Simulation summary

monoclinic Sr3CaPt2 intermetallic in C2/m by r²SCAN -> cell volume V 830.9 Å³, number of atoms in the cell 24
hexagonal Nb4InC3 (niobium indium carbide) in P63/mmc by r²SCAN -> volume of the unit cell 216.3 Å³, number of formula units Z 2
monoclinic Na3LuI6 (sodium lutetium iodide) in C2 by r²SCAN+rVV10 -> unit cell volume 734.6 Å³, number of atoms in the cell 20
wurtzite AlN by LDA -> conventional cell volume 40.84 Å³, number of formula units Z 2, volume per atom 10.21 Å³
L12 Ir3Ti by HSE06 -> volume of the unit cell (4 atoms) 56.38 Å³
orthorhombic CsTaWO6 (cesium tantalum tungsten oxide) in Imma by r²SCAN -> unit cell volume (Z = 4) 560.9 Å³
monoclinic Mg2OS3 in P21 by r²SCAN -> cell volume V (Z = 2) 197.0 Å³
orthorhombic B2Be2O5 in Fdd2 by r²SCAN -> volume of the conventional unit cell 581.0 Å³, number of formula units Z 8, volume per atom 8.070 Å³
tetragonal InGa2N3 (indium gallium nitride) in I-4m2 by GFN1-xTB (tight binding) -> cell volume V 170.3 Å³, number of atoms in the cell 12
hexagonal CuSeTeTi6 in P-6 by r²SCAN -> volume of the unit cell 149.9 Å³, number of formula units Z 1
trigonal B2GaP3 in P3m1 by SevenNet-0 (machine-learned potential) -> cell volume V (6 atoms) 84.86 Å³
rhombohedral CaMg3VO5 (calcium magnesium vanadium oxide) in R3m by r²SCAN -> unit-cell volume (hexagonal axes, Z = 3) 306.0 Å³, volume per atom 10.20 Å³
orthorhombic GaO (gallium oxide) in Immm by r²SCAN -> unit-cell volume 107.7 Å³, number of atoms in the cell 8, volume per atom 13.46 Å³
trigonal NbW2MoS8 (niobium tungsten molybdenum sulfide) in P3m1 by GFN1-xTB (tight binding) (remark: doubtful: it relaxed to a cell whose proportions differ from the given one's by over 8%) -> volume of the unit cell (12 atoms) 204.0 Å³
tetragonal NiCu3As2 (nickel copper arsenide) in P-4m2 by WC -> unit cell volume 81.32 Å³, number of atoms in the cell 6
half-Heusler InLiSn in F-43m by PBE -> volume of the unit cell (Z = 4) 312.8 Å³, volume per atom 26.07 Å³
triclinic AlCu2InSSe3 in P1 by SevenNet-0 (machine-learned potential) -> unit-cell volume 182.5 Å³, number of formula units Z 1
GeSi7C8 in P-4m2 by r²SCAN -> unit-cell volume 168.4 Å³, number of atoms in the cell 16
rhombohedral Zn4Ga5Al3O16 (zinc gallium aluminum oxide) in R-3m by r²SCAN -> unit cell volume (hexagonal axes) 840.8 Å³, number of formula units Z 3
CoAlSi in F-43m by r²SCAN+rVV10 -> conventional cell volume (12 atoms) 161.5 Å³
monoclinic In2MoO6 (indium molybdenum oxide) in P2/c by r²SCAN -> cell volume V (36 atoms) 436.3 Å³
tetragonal HfZrN2 (hafnium zirconium nitride) in P4/mmm by WC -> unit-cell volume (4 atoms) 46.74 Å³
monoclinic As2In4NP in Cm by LDA -> unit cell volume (Z = 2) 377.6 Å³
monoclinic Sr9Ag2Zn4O14 (strontium silver zinc oxide) in C2/m by HSE06 -> volume of the unit cell 908.9 Å³, number of atoms in the cell 58